Computed values

crystal  symmetry  theory  result
intermetallic SrCu<sub>4</sub>Zn<sub>9</sub>  I4/mcm  r2SCAN  unit cell volume (Z = 4) 843.9 Å³; volume per atom 15.07 Å³
Ba<sub>2</sub>SbNbO<sub>6</sub>  C2/m  r2SCAN  unit cell volume (Z = 2) 306.7 Å³
KClO<sub>3</sub>  P-43m  r2SCAN  unit cell volume 430.4 Å³; number of atoms in the cell 20; volume per atom 21.52 Å³
KYO2  P63/mmc  LDA  unit cell volume 121.0 Å³; number of atoms in the cell 8